Calculated properties

r2SCAN with HSE06 band edges predicts that a Zr_{Ca} center in monoclinic Zr3Ca2O8 (C2/m) (in the growth that favours it most) (remark: further charges may be stable) has a formation energy with the Fermi level at midgap of -2.57 eV. r2SCAN with HSE06 band edges predicts that Se vacancy in ZnRh2Se4 (Fd-3m) (in the growth that favours it most) has a formation energy with the Fermi level at midgap of 1.95 eV. r2SCAN+rVV10 with HSE06 band edges predicts that a V_{Te} center in NiAs-type MgTe (in the growth that favours it most) (remark: further charges may be stable) has a formation energy with the Fermi level at midgap of 0.52 eV. r2SCAN+rVV10 with HSE06 band edges predicts that an O_{As} center in monoclinic Al2CaBa2As4 (C2/m) (site 4i at 0.47 0 0.25, in the growth that favours it most) has a formation energy with the Fermi level at midgap of 1.12 eV. r2SCAN with HSE06 band edges predicts that Mg on Ti's site in Mg4TiN4 (P-1) (in the growth that favours it most) (remark: further charges may be stable) has a formation energy with the Fermi level at midgap of 2.73 eV. r2SCAN with HSE06 band edges gives a Zn_{Sn} center in tetragonal SnZn2SiAs4 (I-4) (in the growth that favours it most) (remark: further charges may be stable) a formation energy with the Fermi level at midgap of 0.19 eV. r2SCAN+rVV10 with HSE06 band edges gives Cd on Mg's site in MgCdTe2 (Pmn21) (in the growth that favours it most) a formation energy with the Fermi level at midgap of 0.01 eV. r2SCAN+rVV10 with HSE06 band edges predicts that a Ca_{Mo} center in 2H-MoS2 (P63/mmc) (in the growth that favours it most) (remark: further charges may be stable) has a formation energy with the Fermi level at midgap of 4.53 eV.